Computed values

AgLaTe2 (space group P-421m) | a learned potential, harmonic, at constant volume, on a structure that the potential relaxed and DFT didn't | harmonic vibrational heat capacity at T = 298 K using a machine-learning force field (MLFF) 98.0 J/(mol K)
BaRu2Sb2 (space group I4/mmm, no. 139), element: Sb | a learned potential, harmonic, at constant volume, on a structure that the potential relaxed and DFT didn't | harmonic vibrational heat capacity at T = 298 K using a machine-learning force field (MLFF) 118.5 J/(mol K)
Y2SeS2 (space group Fddd) | a learned potential, harmonic, at constant volume, on a structure that the potential relaxed and DFT didn't | harmonic vibrational heat capacity at T = 298 K using a machine-learning force field (MLFF) 115.5 J/(mol K)
IrBe2Zn (space group Fm-3m), element: Zn | a learned potential, harmonic, at constant volume, on a structure that the potential relaxed and DFT didn't | harmonic vibrational heat capacity at T = 298 K using a machine-learning force field (MLFF) 84.0 J/(mol K)
CaSiB5 (space group P4mm, no. 99) | a learned potential, harmonic, at constant volume, on a structure that the potential relaxed and DFT didn't | harmonic vibrational heat capacity at T = 298 K using a machine-learning force field (MLFF) 107.1 J/(mol K)
Cs2CN2HCl (space group Pnma, no. 62) | a learned potential, harmonic, at constant volume, on a structure that the potential relaxed and DFT didn't | harmonic vibrational heat capacity at T = 298 K using a machine-learning force field (MLFF) 130.2 J/(mol K)
Y3Cu3Sb4 (space group I-43d), element: Sb | a learned potential, harmonic, at constant volume, on a structure that the potential relaxed and DFT didn't | harmonic vibrational heat capacity at T = 298 K using a machine-learning force field (MLFF) 239 J/(mol K)
Mn5O8 (space group C2/m, no. 12) | a learned potential, harmonic, at constant volume, on a structure that the potential relaxed and DFT didn't | harmonic vibrational heat capacity at T = 298 K using a machine-learning force field (MLFF) 237 J/(mol K)